formula  space group  theory  net spin moment [μB/atom]
NaMn2Br6  C2  DFT-r2SCAN  1.00
BaZnO2  Pnma  r²SCANh  0.00
Na4GeO4  P-421c  DFT-r2SCAN  0.00
BaAl2Si2  I4/mmm  DFT-PBEsol  0.00